Computed values

rev-vdW-DF2 run on OSTi (P3m1) finished: cell volume V = 45.67 Å³, number of formula units Z = 1, volume per atom = 15.22 Å³
HSE06 run on In2Ga2BN5 (I-4m2) finished: cell volume V = 230.8 Å³, number of formula units Z = 2
PBEsol run on AlGeLa2 (Amm2) finished: cell volume V (8 atoms) = 214.5 Å³
r2SCAN run on Te8V5 (C2/m) finished: cell volume V (Z = 2) = 659.4 Å³, volume per atom = 25.36 Å³
optB86b-vdW run on Br4Pb3Ti2 (P-3m1) finished: cell volume V (Z = 1) = 231.0 Å³
PBEsol run on B8Cr4Nb3Ta (Cm) finished: cell volume V (32 atoms) = 311.7 Å³
Stillinger-Weber (force field) run on SeTeZn2 (P3m1) finished: cell volume V = 102.6 Å³, number of formula units Z = 1, volume per atom = 25.64 Å³
rVV10 run on MoO7SW3 (Pm) finished: cell volume V (Z = 1) = 153.2 Å³